Simulation summary

At the PBEsol level, a Rb-on-K substitution in orthorhombic perovskite potassium niobate (1-in-6 replacement) shows a computed maximum gap around the Fermi energy of 1.988 eV and a computed energy separation between the highest filled and lowest empty states of 1.988 eV.

At the HSE06 level, neutral Va_{O} (site 1 of 4) in MgV₃O₄F₄ (Pm, monoclinic) (24-atom supercell) shows a computed maximum gap around the Fermi energy of 0.860 eV, a computed energy separation between the highest filled and lowest empty states of 0.860 eV, a M_tot per cell of 12 μ_B and a highest spin magnetic moment among all atomic sites of 2.102 μ_B.